Computed values

According to DFT (r2SCAN), trigonal GaAl₅N₅P (space group P3m1) has a volume of the conventional unit cell (12 atoms) of 141.3 Å³ and a volume per atom of 11.77 Å³.
According to r2SCAN+rVV10, monoclinic SrC₄H₄O₆·H₂O (space group P2₁) has a volume of the conventional unit cell (Z = 2) of 353.2 Å³ and a volume per atom of 9.810 Å³.
At the DFT (LDA) level, chalcopyrite lithium gallium ditelluride shows a volume of the conventional unit cell of 452.1 Å³ and a number of atoms in the cell of 16.
At the r2SCAN+rVV10 level, orthorhombic RhZrTe₄ (space group Pmn2₁) shows a volume of the conventional unit cell (12 atoms) of 332.3 Å³.
According to DFT (r2SCAN), orthorhombic Cu₂In₆O₅Br₅ (space group Immm) has a volume of the conventional unit cell of 1554 Å³ and a number of atoms in the cell of 72.
According to DFT (PBEsol), tetragonal Pt₁₂CuNi₂ (space group I4/m) has a volume of the conventional unit cell of 427.3 Å³ and a number of formula units Z of 2.
According to BLYP, rhombohedral Al₄P₃As (space group R3m) has a volume of the conventional unit cell (hexagonal axes) of 542.3 Å³ and a number of formula units Z of 3.
At the revPBE level, trigonal MgZnTe₂ (space group P3m1) shows a volume of the conventional unit cell of 131.4 Å³ and a number of formula units Z of 1.
According to DFT (PBEsol), hexagonal TiPtSi (space group P6̄2m) has a volume of the conventional unit cell of 131.4 Å³ and a number of formula units Z of 3.
At the SevenNet-0 (machine-learned potential) level, tetragonal perovskite strontium hafnium oxide shows a volume of the conventional unit cell of 278.5 Å³ and a number of formula units Z of 4.
At the DFT (PBEsol) level, TlLiZnS2 (space group I-4m2) shows a volume of the conventional unit cell of 198.3 Å³ and a number of formula units Z of 2.
According to SevenNet-0 (machine-learned potential), monoclinic Mg₆Hf₂ZrIn₃ (space group C2/m) has a volume of the conventional unit cell (Z = 2) of 516.5 Å³.
At the DFT (LDA) level, trigonal VTaNbC₃ (space group P3̄m1) shows a volume of the conventional unit cell (Z = 2) of 120.7 Å³.
According to rev-vdW-DF2, B2NAs (space group P3m1) has a volume of the conventional unit cell of 144.4 Å³, a number of formula units Z of 3 and a volume per atom of 12.04 Å³.
At the DFT (r2SCAN) level, Y2FeSi (space group Amm2) shows a volume of the conventional unit cell of 178.4 Å³, a number of atoms in the cell of 8 and a volume per atom of 22.30 Å³.
According to DFT (PBEsol), monoclinic MgZn₂O₃ (space group C2) has a volume of the conventional unit cell (24 atoms) of 284.3 Å³.